First-principles data

## Ce2NBi [P4/nmm]
DFT-PBEsol results
density of states within about 0.2 eV of the Fermi energy: 3.663 states/eV per atom
spin polarization near E_F: 86.62 %
highest spin moment of any atom: 0.641 Bohr magnetons

## AlZnCu4 [C2/m, no. 12], -0.75% isotropic strain within the (100) plane
DFT (LDA) results
density of states within about 0.2 eV of the Fermi energy: 0.268 states/eV per atom